Compound & Symmetry & Case & Theory & Frequency below which heat is carried in 100 nm grains (50%) [cm-1] & Frequency below which heat is carried in 100 nm grains (90%) [cm-1] \\
\hline
trigonal AgCoRhF6 & P312 & T/K = 300 & r2SCAN+U & 53 & 190 \\